DFT results

| Compound | Symmetry | Case | Theory | Remark | Result |
|---|---|---|---|---|---|
| Mo3SSe4Te | Cm | - | GFN1-xTB (tight binding) | doubtful: it relaxed to a cell whose proportions differ from the given one's by over 8% | lowest optical-branch frequency at the BZ center (negative for an imaginary mode) 71.50 cm⁻¹ |
| KMg4As3 | P4/mmm | - | PET-MAD-S 1.6+D3(BJ) (machine-learned potential) | - | lowest optical-branch frequency at the BZ center (negative for an imaginary mode) 57.16 cm⁻¹ |
| Be4Se3O | P-43m | +2% uniaxial strain along [110], other dimensions held | r2SCAN meta-GGA | - | lowest optical-branch frequency at the BZ center (negative for an imaginary mode) 152.9 cm⁻¹; relative permittivity ε_r (electronic contribution, averaged over directions) 5.456; direction-averaged n(0) 2.336 |
| Cs4KCuO2Te | P4/mmm | - | MACE-MPA-0+D3(BJ) (machine-learned potential) | - | lowest optical-branch frequency at the BZ center (negative for an imaginary mode) 27.51 cm⁻¹ |
| GdFClI | R3m | - | r2SCAN+D3(BJ) | - | lowest optical-branch frequency at the BZ center (negative for an imaginary mode) 81.55 cm⁻¹ |
| Y2FeZnC | P4/mmm | +2.4% uniaxial strain along [110] | HSE12s | - | lowest optical-branch frequency at the BZ center (negative for an imaginary mode) 69.00 cm⁻¹ |
| CaAlSnH | P3m1 | - | PET-OMat-S+D3(BJ) (machine-learned potential) | - | lowest optical-branch frequency at the BZ center (negative for an imaginary mode) 136.3 cm⁻¹ |
| Nb4V2CN5 | P3m1 | - | PET-OMAD-S (machine-learned potential) | - | lowest optical-branch frequency at the BZ center (negative for an imaginary mode) 81.92 cm⁻¹ |
| NbRh | P4/mmm | +1.2% shear strain between [100] and [001] | vdW-DF-cx | - | lowest optical-branch frequency at the BZ center (negative for an imaginary mode) 161.1 cm⁻¹ |
| LiSr2AuO4 | P4/mmm | - | HSE03+SOC | - | lowest optical-branch frequency at the BZ center (negative for an imaginary mode) 95.94 cm⁻¹ |
| NbVB8 | C2/m | at 3 GPa | CHGNet 0.3.0 (machine-learned potential) | - | lowest optical-branch frequency at the BZ center (negative for an imaginary mode) 126.2 cm⁻¹ |
| MoPd5 | P-62m | - | PET-OMAD-S (machine-learned potential) | - | lowest optical-branch frequency at the BZ center (negative for an imaginary mode) 113.0 cm⁻¹ |
| PdNiGa | P4/nmm | - | HSE06 hybrid DFT | - | lowest optical-branch frequency at the BZ center (negative for an imaginary mode) 88.38 cm⁻¹ |
| InGaAl2Sb2As2 | Cm | +2.4% uniaxial strain along [010] | HSE06 hybrid DFT | - | lowest optical-branch frequency at the BZ center (negative for an imaginary mode) 45.71 cm⁻¹ |
| AlSbSiSe | P3m1 | - | MACE-MPA-0+D3(BJ) (machine-learned potential) | - | lowest optical-branch frequency at the BZ center (negative for an imaginary mode) 53.10 cm⁻¹ |
| SrTiSi2O7 | Cmcm | - | r2SCAN+D3(BJ)-ATM | - | lowest optical-branch frequency at the BZ center (negative for an imaginary mode) 74.43 cm⁻¹; relative permittivity ε_r (electronic contribution, averaged over directions) 3.094; direction-averaged n(0) 1.759 |
| TaNbPd3 | Cmcm | - | PET-OMAD-S (machine-learned potential) | - | lowest optical-branch frequency at the BZ center (negative for an imaginary mode) 77.66 cm⁻¹ |
| SrAuCuSi2 | I-4m2 | +0.8% uniaxial strain along [001] | HSE06 hybrid DFT | - | lowest optical-branch frequency at the BZ center (negative for an imaginary mode) 75.52 cm⁻¹ |
| AuSn | P21/m | - | PET-OMat-S (machine-learned potential) | - | lowest optical-branch frequency at the BZ center (negative for an imaginary mode) 31.30 cm⁻¹ |
| In2C | P63/mmc | - | HISS | - | lowest optical-branch frequency at the BZ center (negative for an imaginary mode) 43.27 cm⁻¹ |
| RbAu2PS4 | I222 | - | HSE06 hybrid DFT | - | lowest optical-branch frequency at the BZ center (negative for an imaginary mode) 22.58 cm⁻¹ |
| YInSe2 | R-3m | - | PET-OMat-S (machine-learned potential) | - | lowest optical-branch frequency at the BZ center (negative for an imaginary mode) 43.95 cm⁻¹ |
| Ga4Si | I4/m | - | HSE06 hybrid DFT | - | lowest optical-branch frequency at the BZ center (negative for an imaginary mode) 53.13 cm⁻¹ |
| InAlP2 | P-4m2 | +3% biaxial strain in the (100) plane | DFT (PBEsol) | - | lowest optical-branch frequency at the BZ center (negative for an imaginary mode) 61.75 cm⁻¹ |
| HfZrZnIn | P4mm | on the lattice of HfTiZnIn | PET-OMAD-S (machine-learned potential) | - | lowest optical-branch frequency at the BZ center (negative for an imaginary mode) 106.9 cm⁻¹ |
| PoGa2S4 | I4/m | - | DFT-LDA | - | lowest optical-branch frequency at the BZ center (negative for an imaginary mode) 96.39 cm⁻¹ |
| SrNiSi | P4/nmm | -0.5% biaxial strain in the (001) plane | DFT (PBEsol) | - | lowest optical-branch frequency at the BZ center (negative for an imaginary mode) 86.79 cm⁻¹ |
| BaSrNb2O6 | Fm-3m | at 2.5 GPa | r2SCAN meta-GGA | - | lowest optical-branch frequency at the BZ center (negative for an imaginary mode) 84.03 cm⁻¹ |
| Hf2ZrGa3 | Cmmm | +1.5% biaxial strain in the (001) plane | r2SCAN meta-GGA | - | lowest optical-branch frequency at the BZ center (negative for an imaginary mode) 104.8 cm⁻¹ |
| TiAu2In | P4/mmm | - | SevenNet-l3i5 (machine-learned potential) | doubtful: it relaxed to a cell whose proportions differ from the given one's by over 8% | lowest optical-branch frequency at the BZ center (negative for an imaginary mode) 44.77 cm⁻¹ |
| CsMg4P3 | P4/mmm | - | PET-OMat-S (machine-learned potential) | - | lowest optical-branch frequency at the BZ center (negative for an imaginary mode) 34.56 cm⁻¹ |
| Ag2Pb2S3 | C2/m | - | LC-ωPBE | - | lowest optical-branch frequency at the BZ center (negative for an imaginary mode) -76.75 cm⁻¹ |